Simulation summary

We ran PBEsol on WCr<sub>2</sub>PtC in P4/mmm and found that its unit cell volume is 60.37 Å³ and its number of formula units Z is 1. We ran MACE-MPA-0+D3(BJ) (machine-learned potential) on Si3GeO8 in C2 and found that its unit-cell volume is 342.0 Å³ and its number of atoms in the cell is 24. We ran AM05 on zinc telluride in P6<sub>3</sub>/mmc and found that its unit cell volume is 93.19 Å³ and its number of formula units Z is 2. When yttrium monoiodide in P-3m1 is calculated with rVV10, the unit cell volume (4 atoms) is 142.5 Å³ and the volume per atom is 35.63 Å³.